DFT results

Task: estimate the DFT (r2SCAN) result for TiTaP (space group Pnma).
Answer: plasma frequency ω$_{p}$ 3.06 eV, r.m.s. Fermi speed 3.41 ×10⁵ m/s, figure of merit ρ$_{0λ}$ 19.3 ×10⁻¹⁶ Ω m², minimum plasma frequency 2.71 eV, ħω_p (max) 3.24 eV and ρλ product along the best axis 17.1 ×10⁻¹⁶ Ω m²

Task: estimate the DFT (r2SCAN) result for Ta$_{5}$Rh$_{4}$Ir (space group P4/mmm).
Answer: plasma frequency ω$_{p}$ 6.94 eV, r.m.s. Fermi speed 6.42 ×10⁵ m/s, figure of merit ρ$_{0λ}$ 6.84 ×10⁻¹⁶ Ω m², minimum plasma frequency 6.41 eV, ħω_p (max) 7.19 eV and ρλ product along the best axis 6.28 ×10⁻¹⁶ Ω m²

Q: What does DFT (r2SCAN) give for Y2FeZnC (space group P4/mmm)?
A: The plasma frequency ω$_{p}$ is 2.64 eV, the r.m.s. Fermi speed is 2.83 ×10⁵ m/s, the figure of merit ρ$_{0λ}$ is 22.8 ×10⁻¹⁶ Ω m², the minimum plasma frequency is 2.11 eV, the ħω_p (max) is 2.86 eV and the ρλ product along the best axis is 19.6 ×10⁻¹⁶ Ω m².

Task: estimate the DFT (r2SCAN) result for SrPt$_{3}$Ge$_{2}$ (space group P6/mmm).
Answer: plasma frequency ω$_{p}$ 5.66 eV, r.m.s. Fermi speed 5.68 ×10⁵ m/s, figure of merit ρ$_{0λ}$ 10.7 ×10⁻¹⁶ Ω m², minimum plasma frequency 4.30 eV, ħω_p (max) 7.68 eV and ρλ product along the best axis 6.83 ×10⁻¹⁶ Ω m²

Q: What does DFT (r2SCAN) give for HfTaN (space group C2/m)?
A: The plasma frequency ω$_{p}$ is 3.52 eV, the r.m.s. Fermi speed is 6.05 ×10⁵ m/s, the figure of merit ρ$_{0λ}$ is 26.2 ×10⁻¹⁶ Ω m², the minimum plasma frequency is 2.91 eV, the ħω_p (max) is 4.19 eV and the ρλ product along the best axis is 20.0 ×10⁻¹⁶ Ω m².

Task: estimate the DFT (r2SCAN) result for HfZrSi (space group Ima2).
Answer: plasma frequency ω$_{p}$ 3.42 eV, r.m.s. Fermi speed 4.48 ×10⁵ m/s, figure of merit ρ$_{0λ}$ 20.1 ×10⁻¹⁶ Ω m², minimum plasma frequency 2.75 eV, ħω_p (max) 4.46 eV and ρλ product along the best axis 12.2 ×10⁻¹⁶ Ω m²

Task: estimate the DFT (r2SCAN) result for Mg3Rh2Al7 (space group C2/c).
Answer: plasma frequency ω$_{p}$ 3.39 eV, r.m.s. Fermi speed 5.12 ×10⁵ m/s, figure of merit ρ$_{0λ}$ 23.5 ×10⁻¹⁶ Ω m², minimum plasma frequency 2.90 eV, ħω_p (max) 3.85 eV and ρλ product along the best axis 19.9 ×10⁻¹⁶ Ω m²

Q: What does DFT (r2SCAN) give for BaRh$_{3}$B$_{2}$ (space group P6/mmm)?
A: The plasma frequency ω$_{p}$ is 3.69 eV, the r.m.s. Fermi speed is 5.11 ×10⁵ m/s, the figure of merit ρ$_{0λ}$ is 20.0 ×10⁻¹⁶ Ω m², the minimum plasma frequency is 3.21 eV, the ħω_p (max) is 4.49 eV and the ρλ product along the best axis is 14.0 ×10⁻¹⁶ Ω m².

Task: estimate the DFT (r2SCAN) result for MnCu2Zn8 (space group P-1).
Answer: plasma frequency ω$_{p}$ 4.50 eV, r.m.s. Fermi speed 5.98 ×10⁵ m/s, figure of merit ρ$_{0λ}$ 15.9 ×10⁻¹⁶ Ω m², minimum plasma frequency 4.12 eV, ħω_p (max) 4.95 eV and ρλ product along the best axis 14.2 ×10⁻¹⁶ Ω m²

Q: What does DFT (r2SCAN) give for Zr$_{2}$Pd$_{3}$Pt$_{3}$ (space group Pmmm)?
A: The plasma frequency ω$_{p}$ is 2.01 eV, the r.m.s. Fermi speed is 4.12 ×10⁵ m/s, the figure of merit ρ$_{0λ}$ is 59.1 ×10⁻¹⁶ Ω m², the minimum plasma frequency is 1.71 eV, the ħω_p (max) is 2.36 eV and the ρλ product along the best axis is 48.9 ×10⁻¹⁶ Ω m².

Q: What does DFT (r2SCAN) give for SrRh2As2 (space group I4/mmm)?
A: The plasma frequency ω$_{p}$ is 4.07 eV, the r.m.s. Fermi speed is 4.59 ×10⁵ m/s, the figure of merit ρ$_{0λ}$ is 14.8 ×10⁻¹⁶ Ω m², the minimum plasma frequency is 3.91 eV, the ħω_p (max) is 4.15 eV and the ρλ product along the best axis is 13.9 ×10⁻¹⁶ Ω m².

Task: estimate the DFT (r2SCAN) result for CePd2Al8 (space group C2/m, No. 12).
Answer: plasma frequency ω$_{p}$ 3.40 eV, r.m.s. Fermi speed 6.28 ×10⁵ m/s, figure of merit ρ$_{0λ}$ 28.5 ×10⁻¹⁶ Ω m², minimum plasma frequency 2.99 eV, ħω_p (max) 3.77 eV and ρλ product along the best axis 24.0 ×10⁻¹⁶ Ω m²

Q: What does DFT (r2SCAN) give for Sc$_{4}$SbS$_{2}$ (space group Cmcm)?
A: The plasma frequency ω$_{p}$ is 2.13 eV, the r.m.s. Fermi speed is 3.18 ×10⁵ m/s, the figure of merit ρ$_{0λ}$ is 35.9 ×10⁻¹⁶ Ω m², the minimum plasma frequency is 1.78 eV, the ħω_p (max) is 2.44 eV and the ρλ product along the best axis is 27.3 ×10⁻¹⁶ Ω m².

Q: What does DFT (r2SCAN) give for ScHf$_{2}$Rh$_{2}$ (space group Cmcm)?
A: The plasma frequency ω$_{p}$ is 3.90 eV, the r.m.s. Fermi speed is 4.10 ×10⁵ m/s, the figure of merit ρ$_{0λ}$ is 14.5 ×10⁻¹⁶ Ω m², the minimum plasma frequency is 2.04 eV, the ħω_p (max) is 5.22 eV and the ρλ product along the best axis is 7.87 ×10⁻¹⁶ Ω m².

Task: estimate the DFT (r2SCAN) result for Y3ZnSn3 (space group C2/m).
Answer: plasma frequency ω$_{p}$ 2.36 eV, r.m.s. Fermi speed 3.46 ×10⁵ m/s, figure of merit ρ$_{0λ}$ 32.8 ×10⁻¹⁶ Ω m², minimum plasma frequency 1.71 eV, ħω_p (max) 2.89 eV and ρλ product along the best axis 22.6 ×10⁻¹⁶ Ω m²

Task: estimate the DFT (r2SCAN) result for PbNb$_{3}$S$_{6}$ (space group P6$_{3}$/mcm).
Answer: plasma frequency ω$_{p}$ 2.15 eV, r.m.s. Fermi speed 3.62 ×10⁵ m/s, figure of merit ρ$_{0λ}$ 38.9 ×10⁻¹⁶ Ω m², minimum plasma frequency 0.50 eV, ħω_p (max) 2.61 eV and ρλ product along the best axis 26.4 ×10⁻¹⁶ Ω m²

Q: What does DFT (r2SCAN) give for Sr$_{2}$GaTcO$_{6}$ (space group Fm-3m)?
A: The plasma frequency ω$_{p}$ is 2.08 eV, the r.m.s. Fermi speed is 2.60 ×10⁵ m/s, the figure of merit ρ$_{0λ}$ is 29.7 ×10⁻¹⁶ Ω m² and the charge-current spin polarization P$_{j}$ is 100 %.

Q: What does DFT (r2SCAN) give for La2Al3Ge4 (space group Cmce)?
A: The plasma frequency ω$_{p}$ is 3.16 eV, the r.m.s. Fermi speed is 5.02 ×10⁵ m/s, the figure of merit ρ$_{0λ}$ is 29.0 ×10⁻¹⁶ Ω m², the minimum plasma frequency is 1.89 eV, the ħω_p (max) is 4.56 eV and the ρλ product along the best axis is 17.6 ×10⁻¹⁶ Ω m².

Q: What does DFT (r2SCAN) give for Sc3MgCu8 (space group P3m1)?
A: The plasma frequency ω$_{p}$ is 3.31 eV, the r.m.s. Fermi speed is 3.33 ×10⁵ m/s, the figure of merit ρ$_{0λ}$ is 15.7 ×10⁻¹⁶ Ω m², the minimum plasma frequency is 2.91 eV, the ħω_p (max) is 3.50 eV and the ρλ product along the best axis is 14.5 ×10⁻¹⁶ Ω m².

Q: What does DFT (r2SCAN) give for Pt$_{2}$Sb (space group C2/m)?
A: The plasma frequency ω$_{p}$ is 5.40 eV, the r.m.s. Fermi speed is 6.56 ×10⁵ m/s, the figure of merit ρ$_{0λ}$ is 12.3 ×10⁻¹⁶ Ω m², the minimum plasma frequency is 3.88 eV, the ħω_p (max) is 6.10 eV and the ρλ product along the best axis is 9.87 ×10⁻¹⁶ Ω m².

Task: estimate the DFT (r2SCAN) result for Pd$_{2}$MnSn (space group Fm-3m).
Answer: plasma frequency ω$_{p}$ 6.80 eV, r.m.s. Fermi speed 8.75 ×10⁵ m/s, figure of merit ρ$_{0λ}$ 9.57 ×10⁻¹⁶ Ω m² and charge-current spin polarization P$_{j}$ 33 %

Q: What does DFT (r2SCAN) give for CrFeAl (space group I4mm)?
A: The plasma frequency ω$_{p}$ is 3.24 eV, the r.m.s. Fermi speed is 2.74 ×10⁵ m/s, the figure of merit ρ$_{0λ}$ is 13.7 ×10⁻¹⁶ Ω m², the minimum plasma frequency is 2.67 eV, the ħω_p (max) is 3.49 eV and the ρλ product along the best axis is 11.5 ×10⁻¹⁶ Ω m².

Q: What does DFT (r2SCAN) give for MnCoP$_{2}$ (space group P2$_{1}$/m)?
A: The plasma frequency ω$_{p}$ is 2.54 eV, the r.m.s. Fermi speed is 2.53 ×10⁵ m/s, the figure of merit ρ$_{0λ}$ is 21.0 ×10⁻¹⁶ Ω m², the minimum plasma frequency is 1.75 eV, the ħω_p (max) is 3.44 eV and the ρλ product along the best axis is 12.1 ×10⁻¹⁶ Ω m².

Q: What does DFT (r2SCAN) give for CrMnPd$_{14}$ (space group P4/mmm)?
A: The plasma frequency ω$_{p}$ is 4.75 eV, the r.m.s. Fermi speed is 3.23 ×10⁵ m/s, the figure of merit ρ$_{0λ}$ is 8.78 ×10⁻¹⁶ Ω m², the minimum plasma frequency is 4.35 eV, the ħω_p (max) is 4.94 eV and the ρλ product along the best axis is 8.26 ×10⁻¹⁶ Ω m².